Simulation summary

CdHg4Zn3S8 [P3m1, No. 156] / HSE / calculated minimum direct energy gap: 1.083 eV
PtS2 [P63mc] / AK13 / calculated minimum direct energy gap: 1.659 eV
RbAuS [Cmcm, No. 63] / DD-RSH-CAM / calculated minimum direct energy gap: 4.090 eV
Na6CrS4 [P63mc, No. 186], spin-paired calculation / SCAN+rVV10 / calculated minimum direct energy gap: 0.491 eV